Computed values

When Ti2Mn3Al (P4/mmm, no. 123) is calculated with r2SCAN + SOC, the titanium orbital moment m_orb for S ∥ c is -0.011 μB. We ran r2SCAN + SOC on Y3Fe8Ni (R-3m, no. 166) and found that its nickel orbital moment m_orb for S ∥ c is 0.048 μB and its Ni orbital moment for magnetization along the a axis is 0.050 μB. When NiMnPdS4 (Imma, no. 74) is calculated with r2SCAN + SOC, the Pd orbital moment for magnetization along the a axis is -0.001 μB. When YTa2CrC4 (Cmcm, no. 63) is calculated with r2SCAN + SOC, the Y orbital moment for magnetization along the a axis is -0.001 μB, the Cr orbital moment for magnetization along the a axis is -0.005 μB, the Y orbital moment for magnetization along the b axis is -0.002 μB and the Cr orbital moment for magnetization along the b axis is 0.000 μB. We ran r2SCAN + SOC on Hf3MnRu2 (P4/mmm, no. 123) and found that its manganese orbital moment m_orb for S ∥ c is -0.014 μB and its Ru orbital moment for magnetization along the a axis is -0.003 μB. When V5Mo4Au (P4/mmm, no. 123) is calculated with r2SCAN + SOC, the gold orbital moment m_orb for S ∥ c is 0.008 μB and the Au orbital moment for magnetization along the a axis is 0.012 μB. We ran r2SCAN + SOC on LiBaVF6 (C2, no. 5) and found that its V orbital moment for magnetization along the b axis is -0.039 μB. When ScMnFe4 (F-43m, no. 216) is calculated with r2SCAN + SOC, the Mn orbital moment for magnetization along the a axis is -0.002 μB and the Fe orbital moment for magnetization along the a axis is 0.035 μB. We ran r2SCAN + SOC on CrCl3 (C2/m) and found that its Cr orbital moment for magnetization along the b axis is -0.017 μB. We ran r2SCAN + SOC on VMnB4 (P6/mmm, no. 191) and found that its vanadium orbital moment m_orb for S ∥ c is -0.006 μB and its V orbital moment for magnetization along the a axis is -0.002 μB. When V2Co3Ga (Cmmm, no. 65) is calculated with r2SCAN + SOC, the V orbital moment for magnetization along the a axis is -0.007 μB and the vanadium orbital moment m_orb for S ∥ c is 0.002 μB. We ran r2SCAN + SOC on LaFe2Ga9 (P6/mmm) and found that its Fe orbital moment for magnetization along the a axis is 0.037 μB. When VFe6Sn (P4/mmm) is calculated with r2SCAN + SOC, the vanadium orbital moment m_orb for S ∥ c is -0.024 μB, the tin orbital moment m_orb for S ∥ c is 0.002 μB, the V orbital moment for magnetization along the a axis is -0.027 μB and the Sn orbital moment for magnetization along the a axis is 0.002 μB. We ran r2SCAN + SOC on VRh2Zn (Fm-3m) and found that its Rh orbital moment for magnetization along the a axis is -0.006 μB. When NiPd12Zn3 (P4/mmm) is calculated with r2SCAN + SOC, the nickel orbital moment m_orb for S ∥ c is 0.074 μB and the Ni orbital moment for magnetization along the a axis is 0.097 μB. When HfMnB4 (Cmmm, no. 65) is calculated with r2SCAN + SOC, the manganese orbital moment m_orb for S ∥ c is 0.039 μB. We ran r2SCAN + SOC on Mn2RuAs (F-43m, no. 216) and found that its μ_orb of Ru (spins ∥ [1 −1 1]) is -0.041 μB. We ran r2SCAN + SOC on HfCo4Ge2 (P42/mnm, no. 136) and found that its cobalt orbital moment m_orb for S ∥ c is 0.084 μB and its Co orbital moment for magnetization along the a axis is 0.067 μB. We ran r2SCAN + SOC on V2CSb (R-3m) and found that its vanadium orbital moment m_orb for S ∥ c is -0.010 μB, its antimony orbital moment m_orb for S ∥ c is -0.003 μB, its V orbital moment for magnetization along the a axis is -0.011 μB and its Sb orbital moment for magnetization along the a axis is -0.001 μB. We ran r2SCAN + SOC on CrNi2Pd (P4/mmm, no. 123) and found that its nickel orbital moment m_orb for S ∥ c is 0.028 μB, its palladium orbital moment m_orb for S ∥ c is 0.006 μB and its Ni orbital moment for magnetization along the a axis is 0.027 μB. When Ni2Rh9Pt (P4/mmm, no. 123) is calculated with r2SCAN + SOC, the nickel orbital moment m_orb for S ∥ c is 0.048 μB and the μ_orb of Ni (spins ∥ [110]) is 0.047 μB. When Ca2MnIr3Si4 (P-4m2) is calculated with r2SCAN + SOC, the Mn orbital moment for magnetization along the a axis is 0.039 μB. When Fe2CuGa (I4/mmm, no. 139) is calculated with r2SCAN + SOC, the copper orbital moment m_orb for S ∥ c is 0.003 μB and the Cu orbital moment for magnetization along the a axis is 0.005 μB. We ran r2SCAN + SOC on LaCr(AsO4)2 (P-3m1, no. 164) and found that its Cr orbital moment for magnetization along the a axis is -0.030 μB. When Ti2FeCo (Fm-3m, no. 225) is calculated with r2SCAN + SOC, the Ti orbital moment for magnetization along the a axis is -0.012 μB, the Fe orbital moment for magnetization along the a axis is 0.018 μB and the Co orbital moment for magnetization along the a axis is 0.042 μB. When V3PtC (Pm-3m, no. 221) is calculated with r2SCAN + SOC, the vanadium orbital moment m_orb for S ∥ c is -0.003 μB, the platinum orbital moment m_orb for S ∥ c is -0.001 μB, the V orbital moment for magnetization along the a axis is 0.001 μB and the Pt orbital moment for magnetization along the a axis is 0.004 μB. We ran r2SCAN + SOC on NiPd9Pt2 (P4/mmm, no. 123) and found that its nickel orbital moment m_orb for S ∥ c is 0.099 μB and its Ni orbital moment for magnetization along the a axis is 0.099 μB. We ran r2SCAN + SOC on CoIr3 (P4/mmm) and found that its cobalt orbital moment m_orb for S ∥ c is 0.078 μB. When Y2CoNi3As4 (P-4m2, no. 115) is calculated with r2SCAN + SOC, the cobalt orbital moment m_orb for S ∥ c is 0.060 μB and the Co orbital moment for magnetization along the a axis is 0.049 μB. We ran r2SCAN + SOC on MnCo2GaC (P4/mmm, no. 123) and found that its μ_orb of Co (spins ∥ [1 −1 0]) is 0.058 μB. We ran r2SCAN + SOC on Nb2CoAu (P4/mmm, no. 123) and found that its cobalt orbital moment m_orb for S ∥ c is 0.062 μB and its Co orbital moment for magnetization along the a axis is 0.054 μB. When Fe2NiRh (I4/mmm, no. 139) is calculated with r2SCAN + SOC, the nickel orbital moment m_orb for S ∥ c is 0.057 μB and the Ni orbital moment for magnetization along the a axis is 0.046 μB.